{"formula": "trigonal ZnHg2Mg3Se6", "sg": "P3m1", "xc": "DFT-r2SCAN", "ρ_calc [g/cm^3]": 5.241, "mean distance to the closest neighbouring atom [Å]": 2.571, "length of lattice vector a [Å]": 4.227, "c-axis length [Å]": 20.75, "avg. NN distance at the Se site (4 neighbors) [Å]": 2.592}
{"formula": "trigonal NpTl2Cs3F9", "sg": "P-3m1", "xc": "r2SCAN+U", "magnetic moment [Bohr magnetons per atom]": 0.20}
{"formula": "Tm3Pd4Ge4", "sg": "Immm", "xc": "DFT-r2SCAN", "absorptive part of the interband relative permittivity at 3 eV": 16, "absorptive part of the interband relative permittivity at 5 eV": 7.5}
{"formula": "cubic PtRuMgSc", "sg": "F-43m", "xc": "DFT-r2SCAN", "Sc 3d projected DOS at the Fermi level (states/eV per Sc atom)": 0.40, "Ru 4d projected DOS at the Fermi level (states/eV per Ru atom)": 0.71, "Pt 5d projected DOS at the Fermi level (states/eV per Pt atom)": 0.16}